r²SCAN gives Sc6Sb3As2Se (C2/m) a modulus of rigidity of 50.3 GPa, an E-modulus of 125 GPa, a Poisson's ratio (μ) of 0.24, a density of 5.23 g/cc, a bulk modulus B of 79.3 GPa and a universal anisotropy of 0.52.